Simulation summary

Compound; Space group; Functional; Result
Sr8(CN2)Te7; R-3m; r2SCAN+rVV10; "cell volume (hexagonal axes) 1754 Å³; number of atoms in the cell 54"
CsAgO2; C2/c; DFT-PBEsol; cell volume (Z = 4) 383.4 Å³
Te; Pm-3m; DFT-PBE; "unit cell volume 32.72 Å³; number of atoms in the cell 1"
Co4Pt5; I4/mmm; DFT-r2SCAN; "volume of the conventional unit cell 245.0 Å³; number of atoms in the cell 18"
Mg2Zn2S3Se; Amm2; DFT-PBE; "unit cell volume 359.5 Å³; number of formula units Z 2"
AgCu6O8; Pmn21; DFT-r2SCAN; "unit cell volume 334.5 Å³; number of atoms in the cell 30"
Mn3V7O10; P2/m; r2SCAN+rVV10; "unit-cell volume 199.0 Å³; number of atoms in the cell 20"
MgHgW2O8; P2; PET-OMat-S (machine-learned potential); "unit cell volume 152.4 Å³; number of formula units Z 1"